First-principles data

r2SCAN+U run on Sr₃Mo₂O₇ (Immm, orthorhombic) finished: stiffness matrix element C11 = 369 GPa, stiffness matrix element C12 = 63.8 GPa, stiffness matrix element C13 = 87.7 GPa, stiffness matrix element C22 = 276 GPa, stiffness matrix element C23 = 96.1 GPa, stiffness matrix element C33 = 262 GPa
DFT-HSE06 run on Sc₄Mn₅RuSn₂ (C2/m, monoclinic) finished: mean atomic volume = 18.9 A^3/atom
DFT-r2SCAN run on Hf₅Tl₂B₈ (P6̄m2, hexagonal) finished: E_f = -0.84 eV atom⁻¹
DFT-r2SCAN run on ZnP₄O₁₁ (P1̄, triclinic), (010) facet, O termination above O, 2 O, P, PO, P and O, from the bulk band edges finished: conduction band minimum below the vacuum level = 3.46 eV
band alignment in G0W0 (on r2SCAN's bands) run on Nd(HCO2)3 (R3m), (11-20) surface (remark: 4f levels left out) finished: G0W0 ionization potential of the most stable surface = 8.85 eV, E_vac − E_CBM (G0W0, most stable face) = 1.08 eV
DFT-r2SCAN run on PdPtCu₂ (R3m, rhombohedral) finished: EFG V_zz (Pd) = 0.84 ×10²¹ V/m², palladium electric field gradient (EFG) asymmetry parameter = 0.00, absolute value of the nuclear quadrupole coupling constant of palladium = 13.4 MHz, highest Pd NQR frequency = 4.01 MHz
DFT-r2SCAN run on Zr₃NiPt₂Ga₂Al (Amm2, orthorhombic) finished: stiffness matrix element C11 = 222 GPa, stiffness matrix element C12 = 129 GPa, stiffness matrix element C13 = 132 GPa, stiffness matrix element C22 = 267 GPa, stiffness matrix element C23 = 95.7 GPa, stiffness matrix element C33 = 264 GPa
Boltzmann equation in r2SCAN+rVV10 run on cubic CdIn₂S₄ finished: ratio of coherence conductivity κ_c to total lattice thermal conductivity κ_L at 300 K (BTE with the r2SCAN functional) = 6.82 %, lattice thermal conductivity anisotropy ratio κ_max/κ_min at 300 K (BTE, r2SCAN) = 1.00, lattice thermal conductivity along the least conductive direction at 300 K (BTE, r2SCAN) = 6.16 W m⁻¹ K⁻¹, mean phonon Γ/ω at 300 K (r2SCAN BTE) = 2.24 %, orientation-averaged phonon thermal conductivity at 300 K from r²SCAN Boltzmann transport calculations = 6.16 W m⁻¹ K⁻¹